Simulation summary

With r²SCAN, we obtain for HgCrIrO6 [C2] a unit cell volume (18 atoms) of 217.8 Å³.

With rVV10, we obtain for SnZnSe₂ [P6̄m2, no. 187] a unit cell volume (8 atoms) of 249.1 Å³.

With r2SCAN+rVV10, we obtain for CuGaGe₂P₄ [Pc, no. 7] a unit cell volume (16 atoms) of 306.7 Å³ and a volume per atom of 19.17 Å³.

With CHGNet 0.3.0 (machine-learned potential), we obtain for ZrTi₂PdNi₃P₄ [Pm, no. 6] a unit cell volume (11 atoms) of 158.2 Å³.

Calculations on FeRuTe₄ [P2/m, no. 10] with r²SCAN yield a unit cell volume (Z = 1) of 133.2 Å³.

Calculations on Ag12Sn3Sb [Fmm2] with PET-OMat-S (machine-learned potential) yield a unit cell volume of 1251 Å³ and a number of atoms in the cell of 64.

Calculations on aluminum(III) oxide [R3̄, no. 148] with GGA-PBEsol yield a unit cell volume (hexagonal axes, 30 atoms) of 270.0 Å³ and a volume per atom of 9.000 Å³.

With GGA-PBEsol, we obtain for BeCd₄S₅ [I4̄, no. 82] a unit cell volume (20 atoms) of 442.9 Å³.

With optB86b-vdW, we obtain for hafnium metal [Fm3̄m, no. 225] a unit cell volume of 87.49 Å³ and a number of atoms in the cell of 4.

Calculations on Be₃CdS₄ [P4̄3m, no. 215] with SCAN0 yield a unit cell volume (8 atoms) of 133.9 Å³.

Calculations on Ba2TiSnO6 [Amm2] with MACE-MPA-0 (machine-learned potential) yield a unit cell volume (20 atoms) of 281.6 Å³.

Calculations on HfMoCN [P3m1] with MACE-MPA-0 (machine-learned potential) yield a unit cell volume of 45.37 Å³ and a number of atoms in the cell of 4.

With r2SCAN+rVV10, we obtain for Na₂HgZnBr₆ [R32, no. 155] a unit cell volume (hexagonal axes) of 891.0 Å³ and a number of atoms in the cell of 30.

Calculations on LiFe₄PdO₈ [C2/m, no. 12] with r2SCAN+U yield a unit cell volume of 296.2 Å³, a number of atoms in the cell of 28 and a volume per atom of 10.58 Å³.

Calculations on Pd₁₁Ag₂₄Po [Cm, no. 8] with r²SCAN yield a unit cell volume (Z = 2) of 1209 Å³ and a volume per atom of 16.79 Å³.

Calculations on TiIn₂Sn [P2/m, no. 10] with r²SCAN yield a unit cell volume (32 atoms) of 720.3 Å³.

Calculations on YPd₂Sb [Fm3̄m, no. 225] with r²SCAN yield a unit cell volume of 311.2 Å³, a number of atoms in the cell of 16 and a volume per atom of 19.45 Å³.

Calculations on Be₇HgPo₆Te₂ [C2, no. 5] with r²SCAN yield a unit cell volume (Z = 2) of 831.4 Å³.

With PET-OMat-S (machine-learned potential), we obtain for TiW [R3̄m, no. 166] a unit cell volume (hexagonal axes) of 99.67 Å³ and a number of formula units Z of 3.

With r²SCAN, we obtain for ErAl3C3 [P63/mmc] a unit cell volume of 172.5 Å³, a number of atoms in the cell of 14 and a volume per atom of 12.32 Å³.

Calculations on Sr₂Y₂O₄IBr [P4mm, no. 99] with HSE yield a unit cell volume of 443.3 Å³ and a number of atoms in the cell of 20.

Calculations on WVC₂ [Pmm2, no. 25] with DFT-LDA yield a unit cell volume (4 atoms) of 38.24 Å³ and a volume per atom of 9.561 Å³.

Calculations on MgMnGeO4 [Pnma] with PBE+U yield a unit cell volume of 337.1 Å³, a number of formula units Z of 4 and a volume per atom of 12.04 Å³.

With r2SCAN+rVV10, we obtain for C₈H₁₂N₂O₈Zn [P2₁/c, no. 14] a unit cell volume of 558.6 Å³ and a number of atoms in the cell of 62.

Calculations on ZrNi₃Ge₄ [Pm, no. 6] with r²SCAN yield a unit cell volume of 119.9 Å³ and a number of atoms in the cell of 8.

With r²SCAN, we obtain for Ge₂Si₇C [Imm2, no. 44] a unit cell volume of 369.5 Å³, a number of formula units Z of 2 and a volume per atom of 18.47 Å³.

Calculations on hexagonal CsNiF3 [P63/mmc] with r²SCAN yield a unit cell volume of 175.0 Å³ and a number of formula units Z of 2.

Calculations on Ru4PtAl5 [P4/mmm] with r²SCAN yield a unit cell volume of 134.3 Å³ and a number of atoms in the cell of 10.

With GGA-PBEsol, we obtain for PdAu2In [P4/mmm] a unit cell volume (4 atoms) of 68.13 Å³.

Calculations on Na₂ZrGe₂O₇ [P1̄, no. 2] with r2SCAN+rVV10 yield a unit cell volume of 318.7 Å³ and a number of atoms in the cell of 24.

Calculations on Rh₅Zn [P4/mmm, no. 123] with r²SCAN yield a unit cell volume of 81.84 Å³ and a number of atoms in the cell of 6.

Calculations on Cd₃SbBr₃ [Pm, no. 6] with r2SCAN+D3(BJ) yield a unit cell volume of 241.8 Å³ and a number of formula units Z of 1.